First-principles data

Formula & Symmetry & System & Method & Remark & Result \\
\hline
trifluorosulfonium tetrafluoroborate & No. 62 & - & HSE06+D3 & - & decomposition energy (negative if stable) -19 meV atom⁻¹ \\
Ba2AuZn7 & No. 115 & - & DFT-r2SCAN & - & R at λ = 450 nm 64 %; R at λ = 550 nm 68 %; R at λ = 633 nm 69 %; R at λ = 650 nm 69 % \\
RbCd4P3 & No. 166 & - & DFT-HSE06 & - & calculated band gap 0.6 eV \\
VMn4Al3 & No. 123 & - & DFT-r2SCAN & - & mean imaginary dielectric constant ε₂ due to interband transitions at wavelengths of 800 to 2500 nm 24 \\
B1 yttrium monoantimonide & - & - & DFT-r2SCAN & - & intrinsic resistivity at 300 K 24 micro-ohm cm \\
MgCoMn3O8 & R-3m & - & DFT-HSE06 & - & calculated band gap 2.4 eV \\
Y4SbAs2P & P2/m & 121Sb Mössbauer spectrum & r2SCAN+rVV10 & - & isomer shift (IS) at the Sb site relative to InSb 1.40 mm/s; nuclear quadrupole coupling constant of antimony 0.47 mm/s; principal EFG component V_zz at the Sb site -1.08 ×10²¹ V/m²; asymmetry parameter η of the Sb EFG tensor 0.85 \\
MgSc2S4(110)/CuAlSe2(110) heterostructure & - & - & r2SCAN+rVV10 with HSE06 band edges & - & hole barrier from MgSc2S4 into CuAlSe2 -1.37 eV; electron barrier from CuAlSe2 into MgSc2S4 -1.07 eV \\
CaAg2MgF6 & P21/c & - & DFT-r2SCAN & - & electron density-of-states effective mass 0.52 mₑ; electron effective density of states (Nc) at 300 K 9.4e+18 per cm³; energy separation to the next conduction band 2.14 eV; effective mass of holes 19 mₑ; hole DOS effective mass 20 mₑ; 300 K effective density of valence-band states N_V 2.2e+21 per cm³ \\
InSc2AlSb4 & No. 160 & - & DFT-PBEsol & - & electron band mass 1.36 mₑ \\
HgTe & P3221 & - & r2SCAN+rVV10 with HSE06 band edges & - & p-type doping limit above the VBM -0.04 eV; E_C − E_F at the n-type dopability limit 0.09 eV \\
ZrS2(0001) covered by InSe(0001) [P6_3/mmc] & - & - & r2SCAN+rVV10 & - & separation work 0.219 J/m²; shortest nearest-neighbour distance across the interface 3.40 Å; interface dipole potential -0.0713 eV \\
PbH4Se & Cmcm & - & DFT-HSE06 & - & calculated band gap 2.8 eV \\
V5Cr5P6 & Amm2 & - & DFT-r2SCAN & - & atomic volume 12 Å^3/atom \\
Pb0.733Rh0.267Se & No. 225 & substitutionally disordered alloy & r2SCAN+rVV10 & The cell didn't keep the structure that is given, since its atoms moved up to 1.4 Å from their sites and it was strained by 7%, so its values are those of a distorted form & ΔE_mix 74.4 meV atom⁻¹; regular solution parameter Ω 0.760 eV per shared site; net spin magnetization 0.03 μB/atom; ρ 8.33 g/cc; excess volume over the linear Vegard interpolation between end members 2.6 % \\
C13H10O4S2 & No. 11 & - & r2SCAN+rVV10 shifted to the HSE06 gap & - & n_∞ 1.89; high-frequency dielectric constant ε_∞ 3.56; n(589 nm) 1.99; birefringence in the long-wavelength limit 0.540; Δn(589 nm) 0.726; direct absorption onset at α = 1 μm⁻¹ 3.06 eV \\
(021)-oriented Y2Co3Si5 surface & No. 72 & Y2Co3Si5 termination above Y2Co3Si5 & DFT-r2SCAN & - & electron work function 4.2 eV \\
rutile germanium(IV) oxide & No. 136 & holes & HSE06 with spin–orbit coupling & - & maximum S²σ/τ at 300 K 4.7 ×10¹⁰ W/(m K² s); maximum S²σ/τ at 600 K 13 ×10¹⁰ W/(m K² s); maximum S²σ/τ at 900 K 25 ×10¹⁰ W/(m K² s) \\
CsK2LiBr4 & Cmcm & - & r2SCAN with spin–orbit coupling & - & VB spin splitting 0.00 meV; valence-band spin-splitting strength α_v 0.00 eV Å; conduction-electron spin splitting 0.00 meV; CB spin-splitting coefficient α 0.00 eV Å \\
HfIr3Zn2 & No. 65 & - & DFT-r2SCAN & - & 5d-projected electron count per Hf site in the occupied bands 3.1; occupied Hf 5d band center relative to the Fermi level -3.41 eV; 5d-projected electron count per Ir site in the occupied bands 8.2; occupied Ir 5d band center relative to the Fermi level -2.77 eV; 3d-projected electron count per Zn site in the occupied bands 10; occupied Zn 3d band center relative to the Fermi level -7.05 eV \\
CsAuCdSe2 & No. 67 & (001) in-plane biaxial strain of +0.75% & DFT-r2SCAN & without LO-TO splitting & maximum zone-center phonon frequency (no LO-TO splitting) 230 1/cm \\
TaIrSi & F-43m & - & WC & - & electron band mass 0.25 mₑ \\
Co(NH3)2Cl2 & No. 12 & - & r2SCAN+U+rVV10 & - & elastic modulus c46 3.2 GPa \\
Ti3O5 & P1 & - & DFT-HSE06 & - & largest absolute integrated magnetization in any Ti atomic sphere 0.67 Bohr magnetons \\
Mn6Fe2Co & No. 11 & - & DFT-r2SCAN & - & N(E_F) 0.50 per eV per atom \\
ScFe3Si2 & No. 191 & elements: metals & DFT-r2SCAN & - & minimum anti-site pair energy 2.22 eV \\
Sr2SiTe2Se2 & No. 11 & - & r2SCAN+rVV10 & - & bulk modulus divided by modulus of rigidity 1.86; speed of sound (longitudinal) 3.48 km/s; v_t 1.95 km/s; average sound velocity 2.17 km/s; Θ_D 207 K; minimum lattice thermal conductivity κ_min 0.42 W m⁻¹ K⁻¹ \\
Ga6AlP3Bi4 & No. 160 & - & DFT-PBEsol & - & B_0 53 GPa \\
MgGa2Ge & No. 123 & - & WC & - & density of states within about 0.2 eV of the Fermi energy 0.442 states/eV per atom \\
calcium bromapatite (Ca5(PO4)3Br) & - & - & DFT-r2SCAN & - & electron eff. mass (ab plane) 0.55 mₑ; electron effective mass along c 0.47 mₑ \\
La3Si2 & No. 127 & - & RPBE & - & formation energy from the elements -0.6 eV atom⁻¹ \\
Sc3AlB4 & No. 47 & - & DFT-PBEsol & - & ρ 3.58 g/cc; decomposition energy (negative if stable) 33 meV atom⁻¹; N(E_F) 0.28 per eV per atom \\